Calculated properties

CuNiO₃ (#44)
functional: r²SCAN
conventional cell volume (40 atoms): 360.0 Å³